Computed values

[r2SCAN] La3Y5Mg5Zn2 (No. 107): unit cell volume (Z = 2) = 836.1 Å³
[HSE06] Pd5Zn (C2/m): unit cell volume = 176.8 Å³, number of atoms in the cell = 12
[MACE-MPA-0+D3(BJ) (machine-learned potential)] Y2CaSe4 (Fd-3m): unit cell volume (Z = 8) = 1690 Å³
[r2SCAN] LuScPd (No. 98): unit cell volume = 1021 Å³, number of atoms in the cell = 48